r2SCAN run on zircon scandium orthovanadate finished: directionally averaged lattice thermal conductivity κL at 300 K = 4.430 W m-1 K-1, lattice thermal conductivity perpendicular to the c axis at 300 K = 4.535 W m-1 K-1, κL along the c axis at 300 K = 4.219 W m-1 K-1, orientation-averaged phonon thermal conductivity at 300 K for isotopically pure material = 4.434 W m-1 K-1
r2SCAN run on Ba2Pt2GaSn3 in Cm finished: interband imaginary permittivity ε″ at 3 eV = 11, interband imaginary permittivity ε″ at 5 eV = 6.5